First-principles data

Calculations on Ga1 La3 Tl2 (P-3m1) with r2SCAN+SOC yield a conventional cell volume of 178.8 Å³ and a number of atoms in the cell of 6. With LDA, we obtain for Al1 As2 Ga2 N1 (P3m1) a conventional cell volume (6 atoms) of 110.2 Å³. Calculations on Cu2 La1 S4 Y1 (P-3m1) with optB88-vdW yield a conventional cell volume of 222.0 Å³ and a number of formula units Z of 1. Calculations on Cl1 H2 Se1 (P1) with LDA (remark: doubtful) yield a conventional cell volume (Z = 2) of 132.6 Å³. Calculations on B3 Pd4 (C2/c) with SevenNet-0 (machine-learned potential) yield a conventional cell volume (Z = 4) of 321.5 Å³ and a volume per atom of 11.48 Å³. Calculations on CuPt-ordered Ga0.5Al0.5As with PET-OMAD-S+D3(BJ) (machine-learned potential) yield a conventional cell volume (hexagonal axes) of 265.7 Å³ and a number of atoms in the cell of 12. Calculations on Ge1 Pb4 S2 Se3 (R-3m) with HSE06 yield a conventional cell volume (hexagonal axes, 30 atoms) of 802.6 Å³. Calculations on Cd1 Li2 S3 Se1 Sn1 (Cm) with HSE06 yield a conventional cell volume (16 atoms) of 376.4 Å³. Calculations on O2 Pb1 Sr1 (Pmc21) with rVV10 yield a conventional cell volume of 144.7 Å³ and a number of atoms in the cell of 8. With r2SCAN, we obtain for ordered SrS0.25Te0.75 (Cmmm) a conventional cell volume of 562.6 Å³ and a number of atoms in the cell of 16. Calculations on C2 Hf1 Nb1 (P4/mmm) with r2SCAN yield a conventional cell volume (4 atoms) of 47.18 Å³ and a volume per atom of 11.79 Å³. Calculations on Cr1 S2 Sc1 (P-3m1) with r2SCAN yield a conventional cell volume (Z = 1) of 69.88 Å³. With r2SCAN, we obtain for Pd2AuAl (P4/mmm) a conventional cell volume of 60.48 Å³ and a number of atoms in the cell of 4. Calculations on Al4AsS3 (I4/mmm) with r2SCAN+rVV10 yield a conventional cell volume (16 atoms) of 274.9 Å³ and a volume per atom of 17.18 Å³. Calculations on Ir6 Mn1 W5 (Immm) with r2SCAN yield a conventional cell volume of 353.5 Å³ and a number of formula units Z of 2. Calculations on Ge1 Si1 Ta1 (I4mm) with PBE yield a conventional cell volume (6 atoms) of 93.78 Å³. With PET-OMat-S (machine-learned potential), we obtain for C3 Nb1 Ta2 (I4/mmm) a conventional cell volume (12 atoms) of 135.6 Å³. With PBE+D3(BJ), we obtain for WMoN2I2 (P-6m2) a conventional cell volume of 95.15 Å³ and a number of atoms in the cell of 6. Calculations on Cl2 H2 O4 S1 (Cm) with r2SCAN+rVV10 yield a conventional cell volume (Z = 2) of 255.8 Å³. With r2SCAN+D3(BJ), we obtain for Pt3 S2 Se8 Ta2 (C2/m) a conventional cell volume (Z = 2) of 641.6 Å³. With OFR2, we obtain for Tl1 Y3 (Pm-3m) a conventional cell volume (4 atoms) of 111.1 Å³. With PBE, we obtain for Pb2 S1 Te2 Zn1 (P3m1) a conventional cell volume of 216.4 Å³ and a number of atoms in the cell of 6. With MACE-MPA-0 (machine-learned potential), we obtain for Ba1 Ca1 Co1 Mn1 O5 (I4/mmm) a conventional cell volume (36 atoms) of 473.3 Å³ and a volume per atom of 13.15 Å³. With r2SCAN+rVV10, we obtain for Ag1 Cd1 Hg1 Te3 (C2/m) a conventional cell volume of 767.5 Å³ and a number of atoms in the cell of 24. Calculations on Ga3Ge2 (Cmce) with r2SCAN yield a conventional cell volume (Z = 8) of 820.4 Å³. With r2SCAN, we obtain for Mg1 N2 Ta1 (P63/mmc) a conventional cell volume (Z = 2) of 82.48 Å³. Calculations on Cu1 Pt2 (I4/mmm) with HSE06 yield a conventional cell volume (Z = 2) of 84.80 Å³ and a volume per atom of 14.13 Å³. With r2SCAN, we obtain for Al3 B1 Sr1 (P4mm) a conventional cell volume (Z = 12) of 1169 Å³. Calculations on beta-bismuth orthoniobate with r2SCAN yield a conventional cell volume (24 atoms) of 330.0 Å³. With r2SCAN+rVV10, we obtain for LiClO4·3H2O (P63mc) a conventional cell volume of 260.4 Å³ and a number of atoms in the cell of 30. With PBEsol, we obtain for LaNi2Si2 (I4/mmm) a conventional cell volume (Z = 2) of 158.8 Å³. Calculations on Ge1 Pt6 Si2 (P31m) with r2SCAN+rVV10 yield a conventional cell volume (9 atoms) of 135.1 Å³.